Calculated properties

formula, space group, method, interband ε2 (0.5 eV), interband ε2 (0.75 eV), interband ε2 (1 eV), interband ε2 (1.25 eV), interband ε2 (1.5 eV), interband ε2 (2 eV)
LaYRh2In4, Amm2, r2SCAN, 68, 42, 21, 19, 18, 18